Computed values

PET-OMAD-S (machine-learned potential) gives TaZr3C2N2 [Cmmm, no. 65] a volume of the conventional unit cell (Z = 2) of 188.4 Å³.

PET-MAD-S 1.6 (machine-learned potential) gives Pt2AgZn [P4/mmm, no. 123] a cell volume of 60.84 Å³ and a number of formula units Z of 1.

RPBE+U+SOC predicts that HgTe [F-43m, no. 216] has a unit cell volume (Z = 4) of 307.4 Å³ and a volume per atom of 38.42 Å³.

r2SCAN meta-GGA gives Na3BN2 [C2/m, no. 12] a cell volume (12 atoms) of 164.5 Å³.

HSE06 hybrid DFT predicts that SrF2 [Pnma] has a volume of the unit cell of 179.3 Å³ and a number of formula units Z of 4.

r2SCAN meta-GGA predicts that CrBe2C2 [P6_3/mmc, no. 194] has a volume of the conventional unit cell of 73.80 Å³, a number of formula units Z of 2 and a volume per atom of 7.380 Å³.

r2SCAN meta-GGA predicts that Zn3CoTaN4 [P2_1/c, no. 14] has a unit cell volume (72 atoms) of 903.6 Å³.

PET-MAD-S 1.6 (machine-learned potential) gives Cs2AgCuTe2 [P-6m2, no. 187] a unit cell volume of 215.8 Å³ and a number of atoms in the cell of 6.

SevenNet-l3i5 (machine-learned potential) predicts that Ag2ZnZrTe4 [I-4, no. 82] has a unit cell volume (16 atoms) of 537.5 Å³.

r²SCAN+U gives ilmenite NiTiO3 [R-3, no. 148] a volume of the unit cell (hexagonal axes, 30 atoms) of 303.9 Å³.

optB86b-vdW gives Au5In [P-6m2] a unit-cell volume (Z = 1) of 110.0 Å³ and a volume per atom of 18.33 Å³.

vdW-DF-cx gives CsNdTe2 [Fd-3m, no. 227] a volume of the conventional unit cell of 2578 Å³ and a number of atoms in the cell of 64.

r2SCAN meta-GGA gives B4NP2As [R3m, no. 160] a unit-cell volume (hexagonal axes, Z = 3) of 258.9 Å³.

r²SCAN+D3(BJ) gives ScSb3S3Te3 [Pm, no. 6] a unit cell volume (10 atoms) of 289.2 Å³.

DFT-LDA predicts that Sr2Ru2NiIrAs4 [C222, no. 21] has a unit cell volume of 373.4 Å³ and a number of formula units Z of 2.

MACE-MPA-0 (machine-learned potential) gives Zr5Mo [P4/mmm, no. 123] a cell volume V of 130.6 Å³ and a number of formula units Z of 1.

r²SCAN+D4 gives Te6S3O20 [Pm, no. 6] a unit cell volume of 864.2 Å³ and a number of atoms in the cell of 58.

SevenNet-l3i5 (machine-learned potential) gives Mg3Hf3Ni5Pd [Cmm2, no. 35] a cell volume (24 atoms) of 385.8 Å³.

r2SCAN meta-GGA predicts that BaCa2Zn [P4mm] has a conventional cell volume of 152.2 Å³ and a number of atoms in the cell of 4.

r2SCAN meta-GGA predicts that GdScO3 [Ibca] has a conventional cell volume (Z = 16) of 1102 Å³ and a volume per atom of 13.77 Å³.

MACE-MPA-0 (machine-learned potential) gives tetragonal SrSnO3 [I4/mcm] a unit-cell volume (20 atoms) of 274.3 Å³.

PET-OMAD-S (machine-learned potential) predicts that In2Al3As3P2 [R3m, no. 160] has a unit cell volume (hexagonal axes) of 716.1 Å³, a number of formula units Z of 3 and a volume per atom of 23.87 Å³.

r²SCAN+D3(BJ)-ATM gives calcite-type MgCO3 a conventional cell volume (hexagonal axes) of 276.2 Å³ and a number of atoms in the cell of 30.

r2SCAN meta-GGA gives EuRu2P2 [I4/mmm, no. 139] a unit-cell volume (10 atoms) of 174.3 Å³.

r²SCAN+rVV10 predicts that GeSeS [P-1, no. 2] has a unit-cell volume of 681.6 Å³ and a number of formula units Z of 8.

GGA-PBE gives ZnPbPSb [Pmm2, no. 25] a unit cell volume of 117.0 Å³, a number of atoms in the cell of 4 and a volume per atom of 29.26 Å³.

B3LYP predicts that Y2Fe14B [P4_2/mnm, no. 136] has a volume of the unit cell of 972.4 Å³ and a number of atoms in the cell of 68.

HSE03 gives Cu2CaSnSe3S [Cm, no. 8] a unit-cell volume of 403.6 Å³ and a number of formula units Z of 2.

GGA-PBEsol gives Cs2Cr3ThO12 [R3] a volume of the unit cell (hexagonal axes, 54 atoms) of 919.6 Å³ and a volume per atom of 17.03 Å³.

GGA-PBEsol gives L12-ordered Fe3Pt a unit-cell volume of 49.29 Å³ and a number of atoms in the cell of 4.

GGA-PBEsol gives K2HOCl [P2_1/m, no. 11] a cell volume V (Z = 2) of 205.4 Å³ and a volume per atom of 20.54 Å³.

MACE-MPA-0 (machine-learned potential) predicts that YAl3N4 [Cmmm, no. 65] has a volume of the unit cell (Z = 2) of 162.2 Å³ and a volume per atom of 10.13 Å³.